First-principles data

Within LDA, hexagonal TiAl (titanium aluminide) (P63/mmc) is found to have a conventional cell volume of 63.08 Å³ and a number of formula units Z of 2.
beta-sodium disulfide (P63/mmc) was studied in LDA, where its unit-cell volume equals 164.3 Å³ and its number of atoms in the cell equals 8.